DFT results

BEEF-vdW gives TeO2 (C2/c) (remark: doubtful: it relaxed to a cell whose proportions differ from the given one's by over 8%) a unit cell volume of 211.5 Å³, a number of atoms in the cell of 12 and a volume per atom of 17.63 Å³.
r²SCAN gives Ho6ErS8 (Fm-3m) a unit cell volume of 1303 Å³ and a number of formula units Z of 4.
rev-vdW-DF2 predicts that K2SnGeF6 (R3, #146) has a volume of the unit cell (hexagonal axes) of 577.2 Å³ and a number of formula units Z of 3.
optPBE-vdW predicts that C4H8I4Sn (P-421c) has a unit cell volume (34 atoms) of 666.3 Å³ and a volume per atom of 19.60 Å³.
r²SCAN predicts that Hf2Pd2GaBi (I-42d, #122) has a unit cell volume of 498.0 Å³ and a number of atoms in the cell of 24.
GGA-PBEsol gives 6R-calcium disilicide (R-3m, #166) a cell volume V (hexagonal axes, Z = 6) of 383.0 Å³ and a volume per atom of 21.28 Å³.
r2SCAN+rVV10 gives calcium arsenide (P-3m1, #164) a volume of the conventional unit cell of 139.8 Å³ and a number of atoms in the cell of 5.
r2SCAN+D3(BJ) predicts that CuSn5O6 (P4mm, #99) has a unit cell volume (Z = 1) of 198.6 Å³ and a volume per atom of 16.55 Å³.
r2SCAN+rVV10 predicts that C8H9BrOS (P-1) has a volume of the conventional unit cell of 403.2 Å³, a number of formula units Z of 2 and a volume per atom of 10.08 Å³.
LDA predicts that InAl4N5 (R3m) has a conventional cell volume (hexagonal axes) of 334.1 Å³, a number of formula units Z of 3 and a volume per atom of 11.13 Å³.
PET-MAD-S 1.6 (machine-learned potential) predicts that GeSi11 (Cm, #8) has a unit-cell volume (24 atoms) of 488.7 Å³ and a volume per atom of 20.36 Å³.
rev-vdW-DF2 gives celestine (strontium sulfate) a cell volume of 308.6 Å³ and a number of formula units Z of 4.